Simulation summary

[LDA+U] LaLuCu₂O₆ [R32]: unit cell volume (hexagonal axes) = 315.1 Å³, number of atoms in the cell = 30, volume per atom = 10.50 Å³
[revTPSS] YAu₂Ga [Cmcm]: unit cell volume = 306.2 Å³, number of formula units Z = 4
[DFT (r2SCAN)] Ba₂CoAs₂ [Ibam]: unit cell volume (Z = 4) = 598.8 Å³, volume per atom = 29.94 Å³
[DFT (r2SCAN)] PdNi₃Sn₃ [Cm]: unit cell volume (14 atoms) = 234.7 Å³
[SevenNet-0 (machine-learned potential)] K₂HOCl [P2₁/m]: unit cell volume (Z = 2) = 224.0 Å³
[DFT (r2SCAN)] Ba8S7O [P-3m1]: unit cell volume (16 atoms) = 497.5 Å³
[DFT (PBE)] In₃AlN₄ [Pm]: unit cell volume = 116.4 Å³, number of atoms in the cell = 8
[r²SCAN+rVV10] CaAu4Cd2 [I4/mmm]: unit cell volume = 279.0 Å³, number of atoms in the cell = 14, volume per atom = 19.93 Å³
[DFT (r2SCAN)] Cs₃PrN₂ [P-42₁m]: unit cell volume (48 atoms) = 2919 Å³
[r²SCAN+rVV10] AlP₃O₉ [R32]: unit cell volume (hexagonal axes) = 601.4 Å³, number of atoms in the cell = 39
[DFT (PBEsol)] LuMoO₄Br [P-1]: unit cell volume = 237.6 Å³, number of formula units Z = 2, volume per atom = 16.97 Å³
[PET-OMat-S (machine-learned potential)] Rh4Co4Hg4Al3Ga [P-43m]: unit cell volume (16 atoms) = 237.5 Å³
[r²SCAN+rVV10] CaHfO₂(OH)₂ [P2₁2₁2]: unit cell volume = 169.6 Å³, number of atoms in the cell = 16
[DFT (PBEsol)] Sn2SSe [I41/amd]: unit cell volume (16 atoms) = 400.5 Å³
[PET-OMAD-S (machine-learned potential)] AlN [P42/mnm]: unit cell volume = 87.20 Å³, number of atoms in the cell = 8
[r²SCAN+rVV10] Ba₂SrGa₂As₄ [C2/m]: unit cell volume (Z = 2) = 501.1 Å³, volume per atom = 27.84 Å³
[DFT (r2SCAN)] TbNiAl [P-62m]: unit cell volume (9 atoms) = 162.2 Å³
[r²SCAN+rVV10] Sn₂TaO₆ [P2₁/c]: unit cell volume = 895.0 Å³, number of atoms in the cell = 72
[r²SCAN+rVV10] 2H-InAs: unit cell volume (Z = 2) = 112.8 Å³
[DFT (r2SCAN)] Ca₂Sc₂Si₂O [I4/mmm]: unit cell volume (Z = 2) = 286.3 Å³
[optB88-vdW] CsAgPbF6 [P312]: unit cell volume = 205.6 Å³, number of formula units Z = 1
[MACE-MPA-0 (machine-learned potential)] Hf₂TiSe₆ [Immm] (remark: doubtful: it relaxed to a cell whose proportions differ from the given one's by over 8%): unit cell volume = 400.3 Å³, number of formula units Z = 2, volume per atom = 22.24 Å³
[DFT (r2SCAN)] SrLa2CuO5 [P4/mmm]: unit cell volume = 267.7 Å³, number of formula units Z = 2
[r²SCAN+rVV10] Sn₄TeS₃ [Pm-3m]: unit cell volume = 210.6 Å³, number of formula units Z = 1, volume per atom = 26.33 Å³
[DFT (r2SCAN)] UIr₂Si₂ [I4/mmm]: unit cell volume = 165.2 Å³, number of atoms in the cell = 10
[DFT (r2SCAN)] Hf3MoSe6 [R-3]: unit cell volume (hexagonal axes) = 663.1 Å³, number of atoms in the cell = 30, volume per atom = 22.10 Å³
[PBE0] C15 YAl₂: unit cell volume = 484.6 Å³, number of formula units Z = 8
[DFT (r2SCAN)] VRuP [F-43m]: unit cell volume (12 atoms) = 176.8 Å³
[r²SCAN+rVV10] ZrNCl [R-3m]: unit cell volume (hexagonal axes, Z = 6) = 311.4 Å³, volume per atom = 17.30 Å³
[DFT (r2SCAN)] Cu₂MnSiS₃Te [Cm] (remark: not the ground state): unit cell volume = 324.4 Å³, number of atoms in the cell = 16
[BEEF-vdW] NbO [I-4m2]: unit cell volume = 51.74 Å³, number of formula units Z = 2
[DFT (PBE)] TaVO5 [Pm]: unit cell volume (7 atoms) = 90.30 Å³